Simulation summary

| Compound | Space group | System | Functional | Computed band gap [eV] | expt. |
|---|---|---|---|---|---|
| Sr4Te3 (strontium telluride) | R-3m | - | HSE06 | 0.00 | - |
| Pt2NiGe4 (platinum nickel germanide) | R-3m | (11-20) surface, 7.8 Å film | HSE06 | 0.00 | - |
| NiTcF6 (nickel technetium fluoride) | R-3 | - | HSE06 | 4.23 | - |
| Hf3CP2 | Immm | - | optB86b-vdW | 0.00 | - |
| Rb2UO2F4 | C2/m | - | r2SCAN | 2.90 | - |
| SrMg2Au2Ge2 | R-3m | - | HSE06 | 0.00 | - |
| rock-salt PbS | - | - | HSE06 | 0.85 | band gap = 0.41 eV (cubic, 298 K) |
| orthorhombic CaTiO3 | Pnma | - | HSE06 | 3.94 | band gap = 3.62 eV |
| Hg5Zn2Se7 | I-4m2 | - | HSE06 | 0.36 | - |
| MgScAgNi intermetallic | F-43m | - | PBEsol | 0.00 | - |
| CoPSe | P213 | - | PBEsol+DMFT | 0.91 | - |
| Bi3InTe6 (bismuth indium telluride) | Cmc21 | - | HSE06 | 0.71 | - |
| SrMgF4 (strontium magnesium fluoride) | P21 | on the r2SCAN structure | HSE06 with spin-orbit coupling | 9.09 | - |
| RbS2 (rubidium sulfide) | I-42d | - | r²SCAN+rVV10 | 2.19 | - |
| AgCrTe2 (silver chromium telluride) | R-3m | (10-10) surface, 3.4 Å film | HSE06 | 0.00 | - |
| ZnAlAsSe | R3m | -0.5% biaxial strain in the (0001) plane | PBEsol | 1.33 | - |
| Ni5Zn2As | I4/mmm | - | HSE12s | 0.00 | - |
| Mo3VS8 (molybdenum vanadium sulfide) | P-6m2 | -0.75% biaxial strain in the (0001) plane | PBEsol+DMFT | 0.00 | - |
| Ag2GaBS4 | I-4 | - | evGW0@PBEsol | 2.66 | - |
| VOF2 | P1 | - | HSE06 | 2.96 | - |
| ordered Ge0.25Si0.75 | Cmcm | - | MS2 | 0.91 | - |
| Cs2Au2Tl2O | C2/m | - | HSE06 | 0.00 | - |
| Cr3Si-type Nb3Pt | - | - | vdW-DF3-opt2 | 0.00 | band gap = 0 eV (A15, a metal, no gap) |
| K3CeNp2Se6 | C2/m | - | HSE06 | 1.66 | - |
| CuSbSe | Pmn21 | - | HSE06 | 0.00 | - |
| K3YNb2O8 (potassium yttrium niobium oxide) | P-3m1 | - | r²SCAN+D3(BJ) | 4.88 | - |
| FePdPt intermetallic | C2/c | - | HSE06 | 0.00 | - |
| Sr2LaTaO6 (strontium lanthanum tantalum oxide) | P21/c | - | HSE06 | 5.32 | - |
| ordered Ga0.75Al0.25P | P-43m | - | HSE06 | 2.29 | - |
| α-KrF2 | I4/mmm | - | HISS | 6.39 | - |
| TaBSe | R-3m | - | r²SCAN+rVV10 | 0.00 | - |
| Zr4PdGa intermetallic | P4/mcc | - | r2SCAN | 0.00 | - |